Q: What does PBEsol+DMFT give for the (1 0 1) face of niobium nickel phosphide Nb4NiP (P4/mcc, no. 124) (thickness t = 3.8 Å)?
A: The γel is 16.734 mJ/(mol K²).